Ba(ClO3)2·H2O [C2/c] | DFT-r2SCAN | absolute value of the nuclear quadrupole coupling constant of hydrogen: 0.276 MHz | highest H NQR frequency: 0.216 MHz | main component Vzz of the EFG tensor at Cl: -29.0 ×10²¹ V/m² | quadrupole asymmetry parameter for chlorine: 0.00 | absolute value of the nuclear quadrupole coupling constant of chlorine: 57.2 MHz | highest Cl NQR frequency: 28.6 MHz
Al4Mg3Ge2 [P-62m] | DFT-r2SCAN | absolute value of the nuclear quadrupole coupling constant of germanium: 6.85 MHz | highest Ge NQR frequency: 1.14 MHz